Simulation summary

| Formula | Space group | Theory | Result |
|---|---|---|---|
| Mo4ReS8Se2 | Cm | rVV10 | conventional cell volume 569.4 Å³; number of atoms in the cell 30; volume per atom 18.98 Å³ |
| GdYO2Te | I4mm | r2SCAN | conventional cell volume (10 atoms) 195.0 Å³ |